{"formula": "Zr5CuGe3", "sg": "P63/mcm", "xc": "r2SCAN", "conventional cell volume [Å³]": 335.9, "number of atoms in the cell": 18, "volume per atom [Å³]": 18.66}